When Fe7Co (space group Fm-3m) is calculated with r2SCAN+rVV10 (remark: another spin order may be lower), the M_tot per f.u. is 21.35 Bohr magnetons.